| compound | symmetry | method | result |
|---|---|---|---|
| Mo₁₄TaHf | Cmmm | DFT (r2SCAN) | color coordinate L* 81; CIE 1976 a* coordinate 1; b* (CIELAB color) 0.00; chroma in the CIE L*a*b* colour space 1 |
| YGdSe₂F₂ | P4mm | DFT (r2SCAN) | mean Bader atomic volume of gadolinium 15.3 Å^3; mean Bader atomic volume of yttrium 13.6 Å^3; mean Bader atomic volume of selenium 27.6 Å^3; mean Bader atomic volume of fluorine 11.9 Å^3 |